At the r2SCAN+U level, RbBaUBr6 (P-31c) shows a volume of 44.1 Å³ per atom.
At the r2SCAN+SOC level, Ba4SSe3 (Cmmm) (+2.4% biaxial strain in the (100) plane) shows a volume of 36.9 Å³ per atom.
At the GGA-PBEsol level, Al4 Ir1 Ni2 Rh1 (Pmm2, No. 25) shows a volume of 12.6 Å³ per atom.
According to EAM (force field), Co1 Fe10 Pd1 (C2/m, No. 12) ([010] axis strained uniaxially by +1%) has a volume of 11.9 Å³ per atom.
According to r²SCAN, As1 S1 Tb1 (Pnma, No. 62) has a volume of 20.9 Å³ per atom.
At the MACE-MPA-0 (machine-learned potential) level, Ni1 V1 (P4/mmm, No. 123) ([001] axis strained uniaxially by -0.5%) shows a volume of 12.0 Å³ per atom.
According to OFR2, Al1 Ca1 Pt2 Ti1 (I$\bar{4}$m2, No. 119) has a volume of 19.0 Å³ per atom.
At the revTPSS level, C1 Ga1 W2 (P6$_{3}$/mmc, No. 194) (under an applied pressure of 3 GPa) shows a volume of 12.8 Å³ per atom.